With r²SCAN, we obtain for MnFe2SnC (C2/m, no. 12) a field gradient Vzz (Mn) of -9.99 ×10²¹ V/m², a field gradient's asymmetry (Mn) of 0.13, a quadrupole coupling size (Mn) of 79.7 MHz, a highest NQR line (Mn) of 23.8 MHz, a field gradient Vzz (Fe) of -7.38 ×10²¹ V/m² and a field gradient's asymmetry (Fe) of 0.49. With r²SCAN, we obtain for Ga$_{3}$Ir$_{5}$ (Cmmm) a states at the Fermi level per eV per atom of its element (Ir 5d) of 0.72, a states at the Fermi level per eV per atom of its element (Ga 4s) of 0.065 and a states at the Fermi level per eV per atom of its element (Ga 4p) of 0.15.